Compound; Symmetry; Theory; Result
CSi7; R3m; PBEsol; "unit cell volume (hexagonal axes) 421.1 Å³; number of atoms in the cell 24"
orthorhombic TiAu2Zn2 intermetallic; Cmcm, No. 63; r²SCAN+SOC; cell volume V (20 atoms) 315.4 Å³
ZrHg; P4/mmm; r2SCAN; unit-cell volume (Z = 1) 42.70 Å³
tetragonal Sr2TiNbO6 (strontium titanium niobium oxide); P4/mmm, No. 123; PBEsol; "unit cell volume 124.4 Å³; number of formula units Z 1; volume per atom 12.44 Å³"
MgClF; P4/nmm; r2SCAN; "unit cell volume 93.18 Å³; number of atoms in the cell 6"
orthorhombic TlTaF8 (thallium tantalum fluoride); Amm2, No. 38; WC; volume of the conventional unit cell (20 atoms) 281.1 Å³
Ba2ScNbO6; P4/mmm; rSCAN; "unit-cell volume 141.5 Å³; number of formula units Z 1"
orthorhombic C8H4IO3Re; P212121, No. 19; r²SCAN+rVV10; volume of the unit cell (Z = 4) 950.6 Å³
cubic Mg3W2Al18 intermetallic; Fd-3m, No. 227; r2SCAN; "unit cell volume 3097 Å³; number of atoms in the cell 184"
rhombohedral AuCoS2 (gold cobalt sulfide); R-3m, No. 166; r2SCAN; "cell volume V (hexagonal axes) 202.2 Å³; number of atoms in the cell 12; volume per atom 16.85 Å³"
tetragonal BeZn3Te4 (beryllium zinc telluride); I-42m, No. 121; HSE06; "unit cell volume (16 atoms) 434.9 Å³; volume per atom 27.18 Å³"
RbVSbI6; P312; r²SCAN+U+rVV10; "unit cell volume 390.0 Å³; number of atoms in the cell 9; volume per atom 43.33 Å³"
xenotime thulium(III) phosphate; -; HSE06; "volume of the conventional unit cell 276.5 Å³; number of atoms in the cell 24"
tetragonal Ca2C (calcium carbide); P4/mmm, No. 123; r2SCAN; "conventional cell volume 170.2 Å³; number of atoms in the cell 6"
HfWTi2Si4; Pm; PET-OMat-S (machine-learned potential); "unit-cell volume 121.9 Å³; number of atoms in the cell 8"
Cu2SiS3; Cmc21; PBE0-1/3; "conventional cell volume 428.2 Å³; number of atoms in the cell 24; volume per atom 17.84 Å³"
L21 AuAgZn2; -; PBEsol; unit-cell volume (Z = 4) 243.1 Å³
monoclinic TiSnZrSe6 (titanium tin zirconium selenide); Cm, No. 8; PBE+D3(BJ); "unit cell volume 427.4 Å³; number of atoms in the cell 18"
orthorhombic Li7Cu intermetallic; Pmmm, No. 47; PBEsol; "volume of the conventional unit cell 140.1 Å³; number of formula units Z 1"
monoclinic As2OSe2; C2/m, No. 12; HSE06+D3(BJ); "unit cell volume (Z = 4) 405.2 Å³; volume per atom 20.26 Å³"
trigonal TaNb7N4 (tantalum niobium nitride); P3m1, No. 156; HSE12s; "unit cell volume 160.5 Å³; number of formula units Z 1"
orthorhombic strontium hydride iodide (SrHI); Pnma, No. 62; r²SCAN+rVV10; unit cell volume (12 atoms) 322.0 Å³
tetragonal Ti2VZn intermetallic; P4/mmm, No. 123; r2SCAN; "volume of the conventional unit cell 61.12 Å³; number of formula units Z 1"
tetragonal LaAcTe (lanthanum actinium telluride); I4/mmm, No. 139; r²SCAN+rVV10; volume of the unit cell (Z = 4) 409.1 Å³